Calculated properties

DFT (r2SCAN) run on La-Ir-Au-Al compound La₂IrAu₃Al₄ (P4̄m2) finished: absorption of a small sphere in water (400 to 700 nm) = 22 μm²/μm³, absorption of a small sphere in water (700 to 1350 nm) = 6.3 μm²/μm³
DFT (r2SCAN) run on AuInAl (P4/nmm) finished: permittivity at 633 nm (ε1) = -1.2, permittivity at 633 nm (ε2) = 11
DFT-PBEsol run on NaSrTeI (R3m) finished: static dielectric constant = 9
r2SCAN+rVV10 run on a-Sn₁₁Ge₁₂Te₃₉Se₃₈ (at.%) (remark: a learned potential made the glass) finished: density = 5.12 g/cm³